First-principles data

crystal & symmetry & case & theory & remark & result \\
\hline
horváthite-(Y) (CF$_{2}$NaO$_{3}$Y) & - & - & r2SCAN meta-GGA & - & average Bader charge of Na 0.91 e; average Bader charge of Y 2.38 e; average Bader charge of C 2.39 e; average Bader charge of O -1.34 e; average Bader charge of F -0.83 e \\
Br$_{2}$Cl$_{2}$CsGeTl & I4mm & - & r2SCAN+rVV10 & - & m$_{h}$ (∥ ab) 0.15 m_e \\
Ag$_{5}$Ga$_{4}$ & Immm & - & r2SCAN meta-GGA & - & ε$_{2}$ at 0.5 eV excluding the intraband (Drude) term 98; ε$_{2}$ at 0.75 eV excluding the intraband (Drude) term 81; ε$_{2}$ at 1 eV excluding the intraband (Drude) term 68; ε$_{2}$ at 1.25 eV excluding the intraband (Drude) term 52; ε$_{2}$ at 1.5 eV excluding the intraband (Drude) term 36; ε$_{2}$ at 2 eV excluding the intraband (Drude) term 19 \\
CrLiO$_{8}$W$_{2}$ & C2/c & - & r2SCAN + spin-orbit coupling & - & orbital magnetic moment of chromium with spins along the b axis -0.039 μ_B \\
Ag$_{2}$Bi$_{3}$LiS$_{6}$ & C2/m & - & r2SCAN meta-GGA & - & average Bader charge of Li 0.91 e; average Bader charge of Ag 0.49 e; average Bader charge of Bi 1.34 e; average Bader charge of S -0.99 e \\
B$_{3}$SnTa$_{4}$ & P6$_{3}$/mmc & - & r2SCAN meta-GGA & - & 11 component of the elastic stiffness tensor in Voigt notation 362 GPa; 12 component of the elastic stiffness tensor in Voigt notation 105 GPa; 13 component of the elastic stiffness tensor in Voigt notation 153 GPa; 33 component of the elastic stiffness tensor in Voigt notation 353 GPa; 44 component of the elastic stiffness tensor in Voigt notation 152 GPa \\
CaBeAsH & R-3m & - & r2SCAN meta-GGA & - & ΔE$_{hull}$ 46 meV per atom; cohesive energy (E$_{coh}$) 3.58 eV atom⁻¹; ρ 3.31 g/cm^3 \\
Br$_{8}$K$_{6}$Yb & Fm$\bar{3}$m & - & r2SCAN+rVV10 shifted to the HSE06 gap & - & static index of refraction (electronic only) 1.57; electronic dielectric constant 2.46; refractive index at a wavelength of 589 nm 1.59; Abbe value 32; direct absorption edge (α = 1 μm⁻¹) 3.91 eV; computed onset–gap separation (E$_{onset}$ − E$_{gap}$) 1.12 eV \\
HgMg$_{2}$O$_{5}$Zn$_{2}$ & R3m & at 12 GPa & r2SCAN meta-GGA & - & atomic volume 12 Å^3/atom \\
MnTa$_{2}$Te$_{4}$ & C2/m & - & r2SCAN meta-GGA & - & 46 component of the elastic stiffness tensor in Voigt notation -2.7 GPa \\
K$_{5}$Mo$_{4}$Na$_{3}$O$_{16}$ & P1 & magnesium substitutional on sodium, site 1a at 0.7 0.36 0.08 & HSE06 hybrid DFT & further charges may be stable & trap level E$_{t}$ − E$_{v}$ (1+/0) 5.15 eV; donor ionization energy (1+/0) 0.73 eV \\
CeK$_{2}$MgS$_{4}$ & P2/m & - & r2SCAN + spin-orbit coupling & - & hole-band spin splitting 0.00 meV; valence-band spin-splitting constant 0.00 eV Å; spin-orbit-induced spin splitting in the conduction band 0.00 meV; conduction-band spin-splitting coefficient α 0.00 eV Å \\
cubic SrTe (100)/tetragonal InGaSb$_{2}$ (100) [zincblende (110)] interface & - & - & r2SCAN+rVV10 & - & interface separation energy 0.30 J/m²; shortest film–substrate distance 3.18 angstrom; interfacial dipole -0.69 eV \\
GeP$_{4}$SiZn$_{2}$ & I$\bar{4}$ & - & r2SCAN meta-GGA & signs depend on the cell's orientation & r63 Pockels coefficient -2.47 pm/V; r41 Pockels coefficient -2.45 pm/V; r51 Pockels coefficient 0.24 pm/V; r13 Pockels coefficient 0.20 pm/V \\
vanadium pentoxide & C2/m & titanium substitutional on vanadium & HSE06 hybrid DFT & - & trap level E$_{t}$ − E$_{v}$ (2+/1+) 1.28 eV; trap depth E$_{c}$ − E$_{t}$ (2+/1+) 1.85 eV; trap level E$_{t}$ − E$_{v}$ (1+/1−) 1.59 eV; trap depth E$_{c}$ − E$_{t}$ (1+/1−) 1.54 eV \\
YIn/H-terminated diamond (100) & - & - & r2SCAN with HSE06 band edges & this method failed its lab check & n-type barrier height 4.42 eV; p-type barrier height 0.88 eV \\
bismuth metasilicate & C2/c & - & r2SCAN meta-GGA & - & 44 component of the elastic stiffness tensor in Voigt notation 31.2 GPa; 55 component of the elastic stiffness tensor in Voigt notation 46.9 GPa; 66 component of the elastic stiffness tensor in Voigt notation 29.6 GPa; 15 component of the elastic stiffness tensor in Voigt notation 7.9 GPa; 25 component of the elastic stiffness tensor in Voigt notation 21.0 GPa; 35 component of the elastic stiffness tensor in Voigt notation 10.7 GPa \\
La$_{3}$OP$_{2}$ & Immm & - & DFT (PBEsol) & - & lowest q = 0 optical phonon frequency ν$_{opt}$ (minus sign if imaginary) -88.27 cm-1 \\
Nb6FeBi2 & P-62m & - & OFR2 & doubtful: it includes the strain energy of another functional's geometry & heat of formation 0.1 eV atom⁻¹ \\
Hf$_{4}$LaMo$_{2}$ & Cmmm & - & r2SCAN meta-GGA & - & total magnetic moment per atom 0.0 Bohr magnetons per atom \\
CrMnSiV$_{2}$ & R3m & (11$\bar{2}$0)-oriented surface & r2SCAN meta-GGA & - & vacuum work function 4.5 eV \\
Ca$_{2}$MgSb$_{2}$ & Cmc2$_{1}$ & holes & r2SCAN + spin-orbit coupling & The undoped crystal's own electrons and holes change the coefficient by 10 μV/K or more up to 10¹⁸ per cm³ at 900 K, and the second set's often at heavier doping and lower temperature too. Those values hang on the gap, and on giving electrons and holes the same relaxation time. r2SCAN usually makes a gap too narrow. HSE06 gives these bands a gap of 0.85 eV & thermoelectric power at 900 K and a carrier density of 1e+18 cm⁻³ 287 uV/K; thermoelectric power at 900 K and a carrier density of 1e+19 cm⁻³ 347 uV/K; thermoelectric power at 900 K and a carrier density of 1e+20 cm⁻³ 181 uV/K; thermoelectric power at 900 K and a carrier density of 1e+21 cm⁻³ 69 uV/K \\
C12H13CdNO6S2 & P21 & - & r2SCAN+rVV10 & - & exfoliation energy per unit area 12.1 meV/Å^2; E$_{exf}$ per atom 9 meV per atom; ionization potential (IP) of the isolated layer 6.17 eV; electron affinity of an isolated layer 1.90 eV \\
Hg4SSeTe2 & #121 & neutral Hg-on-S antisite, 32-site supercell, all Δμ = 0 relative to the elemental phases & DFT-LDA & doubtful: it includes the strain energy of another functional's geometry & ΔE$_{f}$ 1.5 eV \\